triple perovskite NaBa₃Ir₂O₉ (P6₃/mmc, no. 194) | DFT-r2SCAN | elastic constant (C11): 155 GPa | elastic constant (C12): 57.7 GPa | elastic constant (C13): 59.0 GPa | elastic constant (C33): 160 GPa | elastic constant (C44): 19.3 GPa